Computed values

At the r²SCAN level, intermetallic Ag5In2Ga2 [C2/m, #12] shows a single-crystal elastic constant C44 of 12.8 GPa, a single-crystal elastic constant C55 of 29.4 GPa, a single-crystal elastic constant C66 of 15.4 GPa, a single-crystal elastic constant C15 of -20.3 GPa, a single-crystal elastic constant C25 of -7.0 GPa and a single-crystal elastic constant C35 of -14.1 GPa.
According to r²SCAN+rVV10, Sr3SbBO3 [P63/mmc] has a formation energy of -2.62 eV atom⁻¹.
According to r²SCAN+rVV10, Sb2TeCl [R-3m, #166] has a formation energy of -0.39 eV atom⁻¹.
At the r²SCAN level, Sc4SnC2Bi [P-6m2, #187] shows an average interband ε₂ between 800 and 2500 nm of 22.
According to r²SCAN, the lithium bismuth palladium oxide LiBiPd2O4 [P4/nmm, #129] (at T = 300 K) has a cubic anharmonic force as a percentage of the harmonic force at classical thermal displacements of 16, a 100 × τ_4ph⁻¹/τ_total⁻¹ for heat-carrying modes of 4 and a wave-like tunneling share of κL in percent of 1.
According to r²SCAN with spin–orbit coupling, the thallium lead zirconium sulfide Tl2PbZrS4 [C2/c, #15] has a r²SCAN energy gap with spin-orbit interaction of 0.92 eV.
According to r²SCAN, intermetallic Rh5Pt4 [I4/mmm, #139] has a lattice parameter a of 8.208 Å, a length of lattice vector c of 3.863 Å, a ρ_calc of 16.52 g/cm³, a mean nearest-neighbour distance of 2.703 Å, a shortest Rh–X distance (X in the first shell) of 2.665 Å and a longest Rh bond length in the first coordination shell of 2.772 Å.
According to a learned potential, amorphous Sr0.42Si0.37Al0.21O0.78N0.46 has a volumetric mass density of 3.628 g/cm³, a number density of 68.239 atoms/nm³ and an average cation coordination number of 5.133.